Computed values

Within DFT-HSE06, orthorhombic Ge4 Mo1 V1 (space group No. 67) is found to have a cell volume (Z = 4) of 349.6 Å³.

Within SevenNet-0 (machine-learned potential), orthorhombic Si2 Ti1 W1 (space group No. 31) is found to have a cell volume V (8 atoms) of 115.4 Å³.

tetragonal Hf8 In1 (space group No. 139) was studied in DFT-PBEsol, where its unit cell volume (Z = 2) equals 385.5 Å³.

Within MEAM (force field), rhombohedral Co1 Fe5 Ni1 (space group No. 160) is found to have a unit cell volume (hexagonal axes, 21 atoms) of 243.0 Å³.

Within DFT-PBEsol, infinite-layer CaCuO2 is found to have a cell volume of 46.12 Å³ and a number of formula units Z of 1.

Within DFT-r2SCAN, Ta3AlC2 MAX phase is found to have a unit cell volume of 158.6 Å³, a number of formula units Z of 2 and a volume per atom of 13.22 Å³.

Within r2SCAN+D3(BJ), orthorhombic Ag2 Al1 Cu1 Sn1 (space group No. 42) is found to have a volume of the unit cell (Z = 12) of 1059 Å³.

Cd2SSe (space group Pmc21) was studied in Stillinger-Weber (force field), where its unit cell volume equals 209.8 Å³, its number of formula units Z equals 2 and its volume per atom equals 26.22 Å³.

Within r2SCAN+rVV10, tetragonal Li1 S4 Tl1 Zn2 (space group No. 82) is found to have a cell volume (16 atoms) of 338.1 Å³.

Within DFT-r2SCAN, monoclinic K1 O8 Os2 Tl1 (space group No. 12) is found to have a cell volume V (24 atoms) of 534.7 Å³ and a volume per atom of 22.28 Å³.

Within MACE-MPA-0+D3(BJ) (machine-learned potential), tetragonal C1 Se2 (space group No. 136) is found to have a unit cell volume of 175.6 Å³ and a number of atoms in the cell of 6.

Within HSE06+D3(BJ), orthorhombic Cd1 O4 Sn3 (space group No. 38) is found to have a volume of the conventional unit cell (16 atoms) of 259.4 Å³.

Within DFT (LDA), tetragonal Ni6 Sb1 Te2 (space group No. 107) is found to have a volume of the conventional unit cell of 261.2 Å³, a number of formula units Z of 2 and a volume per atom of 14.51 Å³.

Within PBE+D3(BJ), β-InSe (space group P63/mmc) is found to have a unit cell volume of 236.3 Å³, a number of atoms in the cell of 8 and a volume per atom of 29.54 Å³.

Sr2YPtO6 (space group Fm-3m) was studied in DFT-r2SCAN, where its cell volume equals 559.2 Å³ and its number of formula units Z equals 4.

trigonal Al1 Ba1 Ir1 O6 (space group No. 162) was studied in SevenNet-l3i5 (machine-learned potential), where its cell volume V (Z = 2) equals 266.5 Å³ and its volume per atom equals 14.80 Å³.

tetragonal In1 Pd2 Ti2 (space group No. 127) was studied in DFT-r2SCAN, where its conventional cell volume equals 169.4 Å³ and its number of atoms in the cell equals 10.

Within DFT-HSE06, orthorhombic Cd2 S1 Te1 (space group No. 31) is found to have a unit cell volume of 240.0 Å³ and a number of formula units Z of 2.

Within GFN1-xTB (tight binding), monoclinic C1 Si1 (space group No. 8) is found to have a unit cell volume (20 atoms) of 231.0 Å³.

tetragonal Al1 Cu2 Rh1 (space group No. 139) was studied in MACE-MPA-0 (machine-learned potential), where its unit cell volume equals 104.7 Å³ and its number of atoms in the cell equals 8.

Within DFT-r2SCAN, monoclinic O5 Ta2 (space group No. 12) is found to have a volume of the unit cell of 193.5 Å³, a number of formula units Z of 2 and a volume per atom of 13.82 Å³.

Sn5Se4Te (space group I4/mmm) was studied in PET-OMat-S (machine-learned potential), where its unit cell volume equals 577.3 Å³ and its number of formula units Z equals 2.

Within r2SCAN+U, monoclinic Al1 O4 W1 (space group No. 12) is found to have a volume of the conventional unit cell (24 atoms) of 237.8 Å³.

tetragonal Hf4 Pd1 Zn3 (space group No. 123) was studied in DFT-r2SCAN, where its unit-cell volume (8 atoms) equals 142.2 Å³ and its volume per atom equals 17.77 Å³.

Within DFT-r2SCAN, monoclinic As2 P1 S3 Sc6 (space group No. 12) is found to have a unit cell volume of 452.8 Å³ and a number of atoms in the cell of 24.

ScRhNiLi (space group F-43m) was studied in HSEsol, where its cell volume (16 atoms) equals 216.8 Å³.

cubic Ru (space group No. 229) was studied in DFT-PBE, where its volume of the conventional unit cell equals 28.44 Å³ and its number of atoms in the cell equals 2.

Within DFT-HSE06, monoclinic Au2 Pd6 W1 (space group No. 12) is found to have a unit cell volume of 276.7 Å³, a number of formula units Z of 2 and a volume per atom of 15.37 Å³.

InGaPSb (space group R3m) was studied in PET-OMAD-S (machine-learned potential), where its volume of the unit cell (hexagonal axes) equals 322.5 Å³, its number of formula units Z equals 3 and its volume per atom equals 26.87 Å³.

monoclinic Cu2 Ga2 O3 S1 (space group No. 8) was studied in DFT-r2SCAN, where its conventional cell volume (Z = 2) equals 195.6 Å³.

Within MACE-MPA-0 (machine-learned potential), cubic Ge1 Mn1 Ta1 V1 (space group No. 216) is found to have a unit cell volume (Z = 4) of 228.3 Å³.

Within DFT-r2SCAN, tetragonal Pa1 Rh1 Si3 (space group No. 107) is found to have a unit cell volume of 167.1 Å³ and a number of formula units Z of 2.